Computed values

Within r²SCAN, K3Tm(PO4)2 (P21/m) is found to have an electron density of states mass of 0.53 m_e, an effective density of conduction states at 300 K of 9.6e+18 per cm³, a distance to the next conduction band of 0.57 eV, a hole mass of 9.9 m_e, a hole density of states mass of 16 m_e and an effective density of valence states at 300 K of 1.6e+21 per cm³.